Calculated properties

compound; symmetry; system; method; remark; result
H2HgNCl; Pmma; +1% uniaxial strain along [010], other dimensions held; MACE-MPA-0+D3(BJ) (machine-learned potential); -; minimum optical phonon frequency ω_min at the Γ point (imaginary modes negative) 37.64 cm-1
CuPtS4; C2/c, No. 15; -; HSE; -; largest sphere-integrated Cu moment magnitude 0.31 μ_B
Hf2ZrPt4Sb4; I-42m, No. 121; electrons; HSE06+SOC; -; peak thermoelectric power factor per relaxation time at room temperature for a thermopower magnitude of 100 μV/K or more 15 ×10¹⁰ W/(m K² s)
Ba5Ga5Pb; P-6m2, No. 187; -; r²SCAN; -; volume 31.4 Å3/atom
Fr2LiMn3F12; R-3, No. 148; -; r2SCAN+U shifted to the HSE06 gap; -; "refractive index at 589 nm (E ⊥ c) 1.59; refractive index at 589 nm for light polarized along c 1.62"
Lu2HfIr3; P4/mmm, No. 123; -; r²SCAN; -; "λ at the reflectance dip 440 nm; dip reflectivity R_dip 36 %"
BiCuVO6; P-1, No. 2; -; r2SCAN+rVV10; -; volume 12.3 Å3/atom
BeP2N4 (beryllium phosphorus nitride); R-3, No. 148; at T = 600 K; r²SCAN; -; "heat-carrier mean free path (median) 130 nm; median phonon group velocity (heat-carrying modes) 6.2 km s⁻¹; median lifetime of heat-carrying phonons 15 ps"
LaAu2Ga3; C2/m, No. 12; -; r²SCAN; -; "width of the photon-energy range with hyperbolic dispersion 0.00 eV; avg. Im ε_inter for λ from 800 to 2500 nm 42"
HgS; Pmn21; -; r2SCAN+rVV10; -; "electron DOS mass mde 0.24 m_e; 300 K effective density of conduction-band states NC 3e+18 cm⁻³; E_CB2 − E_CB1 0.99 eV; effective mass of holes 0.83 m_e; mdh* 1.9 m_e; effective DOS Nv (T = 300 K) 6.6e+19 cm⁻³"
Al3GaO4; C2, No. 5; biaxially strained by +2% in the (001) plane; DFT-LDA; -; reciprocal of the direction-averaged inverse hole effective mass 1.290 m_e
Cu2ZnSiSeS3; Cm, No. 8; -; r2SCAN+rVV10; -; "elastic shear modulus 36 GPa; modulus of elasticity 95 GPa"
SrSc2(SeO3)4; P-1, No. 2; -; r²SCAN; -; "C45 4.0 GPa; C46 -4.9 GPa; C56 10.4 GPa"
BaAu2P4; Fddd, No. 70; Au vacancy (V_Au); HSE; -; "ε(0/-) − Ev 0.00 eV; Ec − ε(0/-) 0.69 eV"
CmI2Br; C2/m, No. 12; -; r2SCAN+rVV10; -; "E_hull 34 meV atom⁻¹; atomization energy per atom 3.81 eV per atom; crystal density 5.71 g/cm^3; net magnetic moment 0.00 μB per formula unit; formation energy per atom including spin-orbit coupling -1.646 eV per atom"
BaAl2Si2; Cmcm; -; r²SCAN; -; "elastic shear modulus 34.6 GPa; modulus of elasticity 87.0 GPa; lateral contraction ratio ν 0.26; crystal density 3.43 g/cm^3; K 59.8 GPa; universal anisotropy 0.41"
CuMoTeO6; P21212, No. 18; -; r2SCAN+SOC; -; "orbital moment per Cu atom (M ∥ c) 0.034 μ_B; Cu orbital moment for magnetization along the a axis 0.052 μ_B"
CsTaCl2F4; P42/mcm; -; r2SCAN shifted to the HSE06 gap; -; "refractive index at 589 nm (E ⊥ c) 1.61; refractive index at 589 nm for light polarized along c 1.54"
Cd4ZnS4Te; Imm2, No. 44; -; GGA-PBEsol; -; minimum optical phonon frequency ω_min at the Γ point (imaginary modes negative) 28.53 cm-1
Sc5Pb3 (10-10) surface; P63/mcm, No. 193; -; r²SCAN; -; work function Φ 4.58 eV
NiMnIO6; C2/c, No. 15; -; r2SCAN+U; -; "E_VBM − E_VBM(opposite spin) 0.75 eV; opposite-spin conduction band edge above the CBM 1.77 eV"
monoclinic hafnium oxide; -; Sc-La pair (Sc_Hf–La_Hf); PBE0; the host may rearrange around La_Hf–Sc_Hf(0); ε(0/2-) − Ev 1.72 eV
CdGa4As4S; R3m, No. 160; Mg dopant on a Ga site (Mg_Ga), 3a site at x = 0, y = 0, z = 0.6, growth conditions giving the lowest defect formation energy; r2SCAN with HSE06 band edges; -; formation energy with the Fermi level at midgap 0.71 eV
Y4SnSe2S; Imma, No. 74; -; r2SCAN+rVV10; -; "ε′(633 nm) 3.4; imaginary permittivity ε″ at 633 nm 7.7"